- hexagonal yttrium disilicide: PET-MAD (a learned potential that was trained on r2SCAN), at its own relaxed structure and not DFT's cell volume V (Z = 1) 57.57 Å³
- SrAg₆Ge₂ (#123): DFT-r2SCAN cell volume V (9 atoms) 177.7 Å³